Within r2SCAN, intermetallic LaRuGa<sub>3</sub> [Pm-3m, no. 221] is found to have an imaginary part of the dielectric constant due to interband transitions at 3 eV of 14 and an imaginary part of the dielectric constant due to interband transitions at 5 eV of 12.

Within r2SCAN, ZrRuSi deposited on AlGaSb<sub>2</sub>(001) is found to have an interface energy per unit area of 1.07 J m-2.

intermetallic V<sub>2</sub>WMo [Fm-3m, no. 225] was studied in r2SCAN, where its plasma energy equals 7.73 eV, its root-mean-square Fermi velocity equals 6.80 ×10⁵ m/s and its figure of merit ρ<sub>0λ</sub> equals 6.21 ×10⁻¹⁶ Ω m².

LaInTeO<sub>6</sub> [P-31c, no. 163] was studied in r2SCAN, where its elastic modulus c<sub>11</sub> equals 241 GPa, its elastic modulus c<sub>12</sub> equals 126 GPa, its elastic modulus c<sub>13</sub> equals 92.1 GPa, its elastic modulus c<sub>33</sub> equals 149 GPa, its elastic modulus c<sub>44</sub> equals 60.0 GPa and its elastic modulus c<sub>15</sub> equals 20.0 GPa.

TaAsTe [Immm, no. 71] was studied in the RPA on the bulk modulus (on r2SCAN's orbitals), where its bulk modulus in the random-phase approximation equals 105.4 GPa.

The Se<sub>As</sub> defect in arsenic triselenide [P-1, no. 2] (site 2i at 0.39 0.69 0.67) was studied in HSE06, where its transition level ε(0/1+) measured from the VBM equals 0.81 eV, its transition level ε(0/1+) measured down from the CBM equals 1.09 eV, its transition level ε(1−/0) measured from the VBM equals 0.92 eV and its transition level ε(1−/0) measured down from the CBM equals 0.98 eV.

Iridium-193 Mössbauer spectra of intermetallic Ca<sub>2</sub>IrCu<sub>3</sub>Ga<sub>4</sub> [P-4m2, no. 115] was studied in r2SCAN, where its Ir isomer shift δ (vs. Ir metal) equals 0.19 mm/s.

The Zr<sub>Al</sub> defect in melt-quenched amorphous LaAlO<sub>3</sub> (mean over sites, Fermi level at the valence band's top, against ω-Zr and fcc Al) was studied in r2SCAN (remark: the same calculation in HSE06 failed its lab check; a learned potential made the glass), where its formation energy of the defect with charge +1 equals -2.47 eV, its formation energy of the defect with charge 0 equals 1.12 eV and its formation energy of the defect with charge -1 equals 5.31 eV.

Within r2SCAN, the (1 0 2) zinc tetracyanoplatinate surface [P4<sub>2</sub>/mcm, no. 132] (CN-terminated, with CN and ZnPt beneath) is found to have a specific surface energy of 0.4 J m-2.

Within r2SCAN+U, the calcium zinc nickel fluoride CaZnNiF<sub>6</sub> [P4<sub>2</sub>nm, no. 102] (at 300 K) is found to have a frequency ω at which the normalized cumulative κ<sub>L</sub> of 100 nm grains reaches 50% of 80 cm-1 and a frequency ω at which the normalized cumulative κ<sub>L</sub> of 100 nm grains reaches 90% of 209 cm-1.

A (0 0 1) slab of molybdenum cobalt germanide MoCoGe [Pnma, no. 62] (6.9 Å film) was studied in HSE06, where its electron work function equals 4.5 eV.

AgAl<sub>3</sub>As<sub>2</sub>Te<sub>2</sub> [P-4m2, no. 115] was studied in r2SCAN+rVV10, without spin-orbit coupling, averaged at 300 K, over all directions, where its direction-averaged hole mass equals 0.71 m_0.

Within r2SCAN, the calcium bismuth oxide Ca<sub>5</sub>Bi<sub>2</sub>O<sub>2</sub> [P4/mmm, no. 123] (+1.2% biaxial strain in the (001) plane) is found to have a median of the optical transition energies of 4.086 eV, a total energy per atom referenced to zero strain of 2.556 meV atom⁻¹ and an avg. in-plane stress (+ = tension) of 1.528 GPa.

thallium selenate [P2<sub>1</sub>2<sub>1</sub>2<sub>1</sub>, no. 19] was studied in HSE06, where its calculated E<sub>gap</sub> equals 4.6 eV.

Tl<sub>2</sub>USi<sub>4</sub>O<sub>12</sub> [C2/c, no. 15] was studied in r2SCAN, where its mean net atomic charge of Tl from Bader analysis equals 0.84 e, its mean net atomic charge of U from Bader analysis equals 3.09 e, its mean net atomic charge of Si from Bader analysis equals 3.35 e and its mean net atomic charge of O from Bader analysis equals -1.51 e.

intermetallic Ir<sub>2</sub>PdSn<sub>4</sub> [R-3m, no. 166] was studied in r2SCAN, where its heat of formation equals -0.3 eV atom⁻¹.